First-principles data

## double perovskite La₂MgO₆Ti, Ti-on-Mg antisite, in the growth environment that most promotes this defect
r²SCAN with HSE06 band edges results
formation energy (EF = Eg/2): -2.99 eV

## Ag₃Ga₂ScSe₆ [I4̄]
PET-MAD-S 1.6 (machine-learned potential) results
bulk modulus K: 52 GPa

## MnO₉P₃ [Cc]
r²SCAN+U results
me* (13° from c*): 18 m₀

## N₂PbS₂ [P2₁2₁2₁]
r²SCAN+rVV10 results
electron occupation of the 3p subshell per sulfur atom: 3.4
DOS-weighted average of E − E_VBM over occupied S 3p states: -3.72 eV